Computed values

WMoS<sub>4</sub>(0001) in R-3m | r²SCAN+rVV10 | surface energy σ: 0.18 J/m^2
RuAl<sub>3</sub>(100) in P4<sub>2</sub>/mnm, 9.7 Å film | DFT-r2SCAN | surface energy σ: 2.32 J/m^2
hexagonal Y<sub>2</sub>O<sub>3</sub>(0001) in P-3m1, O-terminated, with Y beneath | DFT-r2SCAN | surface energy σ: 0.91 J/m^2 [lab value: Y2O3 (cubic, Ia-3): mean surface energy = 1.66 J/m² (surface enthalpy)]
Mg<sub>3</sub>NiIn<sub>3</sub>Ge<sub>2</sub>(10-10) in P-62m, 12.5 Å film | DFT (LDA) (remark: doubtful: it includes the strain energy of another functional's geometry) | surface energy σ: 0.72 J/m^2
Tb<sub>2</sub>Al<sub>3</sub>Si<sub>2</sub>(010) in C2/m, Tb<sub>2</sub>Al<sub>3</sub>Si<sub>2</sub>-terminated, with Tb<sub>2</sub>Al<sub>3</sub>Si<sub>2</sub> beneath | DFT-r2SCAN | surface energy σ: 1.34 J/m^2
Sc<sub>2</sub>V<sub>3</sub>Si<sub>4</sub>(100) in P2<sub>1</sub>/c | DFT-r2SCAN | surface energy σ: 1.88 J/m^2
MgSb<sub>2</sub>S<sub>4</sub>(210) in Pbam | r²SCAN+rVV10 | surface energy σ: 0.24 J/m^2
Mg<sub>8</sub>La(110) in I4/mmm, 20.3 Å film | optB88-vdW (remark: doubtful: it includes the strain energy of another functional's geometry) | surface energy σ: 0.69 J/m^2
NaCl-type DySe(111), terminated by a half-occupied layer of Se, with Dy beneath | DFT-r2SCAN | surface energy σ: 1.00 J/m^2
In<sub>3</sub>Sn(100) in I4/mmm, 9.4 Å film | optPBE-vdW (remark: doubtful: it includes the strain energy of another functional's geometry) | surface energy σ: 0.40 J/m^2
Na<sub>2</sub>YbMgS<sub>3</sub>(102) in Pnma | DFT-r2SCAN (remark: perhaps lowered by a distortion) | surface energy σ: 0.71 J/m^2
Ba<sub>2</sub>LaBiO<sub>6</sub>(001) in C2/m, terminated by a half-occupied layer of La, with O beneath | DFT-r2SCAN | surface energy σ: 1.23 J/m^2
TaNb<sub>2</sub>(001) in I4/mmm, 4.9 Å film | rev-vdW-DF2 (remark: doubtful: it includes the strain energy of another functional's geometry) | surface energy σ: 2.50 J/m^2
Ag<sub>5</sub>SF<sub>4</sub>(110) in I4/m, 11.0 Å film | DFT-HSE06 (remark: doubtful: it includes the strain energy of another functional's geometry) | surface energy σ: 0.38 J/m^2
TiTa<sub>3</sub>Si<sub>2</sub>(311) in Cmmm | DFT-r2SCAN | surface energy σ: 2.66 J/m^2
PaU3MoRe in P3m1, (0001) surface | r²SCAN+rVV10 | surface energy σ: 2.43 J/m^2
Cd<sub>4</sub>Se<sub>3</sub>S(010) in Pmn2<sub>1</sub> | DFT-r2SCAN | surface energy σ: 0.34 J/m^2
UPtAl(10-10) in P-62m, 17.8 Å film | DFT-PBEsol | surface energy σ: 1.90 J/m^2
Zr<sub>3</sub>PtC(100) in Pnma | r²SCAN+rVV10 | surface energy σ: 2.35 J/m^2
DyNi₂Ge₂ in I4/mmm, no. 139, (101) surface, terminated by half a plane of Dy over Ni | DFT-r2SCAN | surface energy σ: 1.60 J/m^2
CdHfO<sub>3</sub>(10-17) in R-3 | DFT-r2SCAN | surface energy σ: 0.92 J/m^2
Mg<sub>8</sub>Cd<sub>7</sub>SnTe<sub>4</sub>Se<sub>12</sub>(210) in P1 | DFT-r2SCAN | surface energy σ: 0.36 J/m^2
Y2RuB6 in Pbam, (231) surface | DFT-r2SCAN | surface energy σ: 2.33 J/m^2
YAu<sub>3</sub>(101) in Pmmn | DFT-r2SCAN | surface energy σ: 0.97 J/m^2
Ti2Ag in I4/mmm, (100) surface, 7.3 Å film | PET-MAD-S 1.6 (machine-learned potential) | surface energy σ: 2.13 J/m^2
Mg3Si2Te6 in P-31c, (0001) surface | DFT-r2SCAN (remark: may be polar) | surface energy σ: 0.56 J/m^2
wittichenite BiCu<sub>3</sub>S<sub>3</sub>(011), S-terminated, with Cu and S beneath | DFT-r2SCAN | surface energy σ: 0.36 J/m^2
ZrTc(210) in Pm-3m | DFT-r2SCAN | surface energy σ: 2.53 J/m^2
Pd<sub>8</sub>Ag(110) in I4/mmm, 11.7 Å film | DFT-r2SCAN | surface energy σ: 1.73 J/m^2
Ag<sub>5</sub>In<sub>2</sub>(010) in Cccm | DFT-r2SCAN | surface energy σ: 0.82 J/m^2
TbYSb<sub>2</sub>(110) in P4/mmm | r²SCAN+rVV10 | surface energy σ: 0.76 J/m^2
Na6ScTa3Si6O24 in P1, (10-1) surface | DFT-r2SCAN (remark: may be polar) | surface energy σ: 1.44 J/m^2